Simulation summary

compound	symmetry	system	lab value	functional	remark	result
FeF2	Pbcn	-	FeF2 (amorphous): saturation moment per atom = 1.3 μB (film, approximate; saturated at high field, below 21 K, magnetization)	r2SCAN+U	-	magnetic moment per atom 0.00 μ_B/atom
LiSrO	P4/nmm	-	-	r²SCAN	-	mass density 3.37 g/cm3; energy relative to competing phases 21 meV/atom; E_coh 4.04 eV per atom; density of states at the Fermi level 0.17 per eV per atom
P-6m2 tantalum nitride (10-11) deposited on P-3m1 Ag2BaS2 (0001)	-	-	-	r2SCAN+rVV10	this method failed a lab check: work of separation	ideal work of separation 2.42 J m-2
Cs2In2(Te4O10)(TeO3)2	P-1	-	-	r²SCAN	-	calculated band gap E_g 3.55 eV
C7H5FO2	P21/c	-	-	HSE	-	calculated band gap E_g 4.34 eV
InGaAsP	P-4m2	+1.5% uniaxial strain along [001]	-	r²SCAN	-	minimum optical phonon frequency ω_min at the Γ point (imaginary modes negative) 52.37 cm⁻¹
C10H8I2N2Pd	C2/c	-	-	r2SCAN+rVV10	-	per-atom electron population of the occupied C(2p) states 2.6; barycentre of the filled part of the C 2p band referenced to the valence band edge E_v -5.59 eV; per-atom electron population of the occupied I(5p) states 5.4; barycentre of the filled part of the I 5p band referenced to the valence band edge E_v -1.18 eV
Cs2SrU3Se8	R3m	-	-	r2SCAN+rVV10 shifted to the HSE06 gap	-	calculated energy difference ΔE (absorption onset minus band gap) 0.29 eV; energy at which direct absorption first reaches 10 per micrometre 2.60 eV; optical absorption coefficient for vertical transitions at a wavelength of 589 nm 0.00 per μm; ideal PCE at 0.5 μm absorber thickness (direct transitions only) 10.0 %
Sc5Ni	C2/m	-	-	PET-OMat-S (machine-learned potential)	-	mean atomic volume 21.7 A^3/atom
Hf2ZrSe6	C2/m	-	-	r2SCAN+rVV10	-	calculated min. direct gap 0.73 eV; calculated E_g (with SOC) 0.44 eV
Heusler MnCo2Si	-	-	-	PBEsol+DMFT	-	max. long-lived d moment (PM state) 3.302 Bohr magnetons; maximum short-time (τ = 0) d-shell moment 3.502 Bohr magnetons
zinc-blende GaP	F-43m	on the r2SCAN structure	band gap = 2.24 eV (sphalerite, 298 K)	r2SCANh	-	calculated band gap E_g 2.32 eV
Ti2CSi	P63/mmc	+1.5% biaxial strain in the (0001) plane	-	HISS	doubtful	electronic density of states near the Fermi level (within about 0.2 eV) 0.275 states/eV per atom
NiRuIn2	P4/mmm	-	-	r²SCAN	-	average Bader volume of Ni 14.0 Å3; average Bader volume of Ru 18.1 Å3; average Bader volume of In 15.6 Å3
Ti3Se5Te	P3m1	-	-	r2SCAN+D3(BJ)	-	electronic density of states near the Fermi level (within about 0.2 eV) 0.291 states/eV per atom
WMoS2Te2	P21/m	Sc substituting for Mo, 1 in 4	-	r2SCAN+D3(BJ)	-	substitutional energy -1.57 eV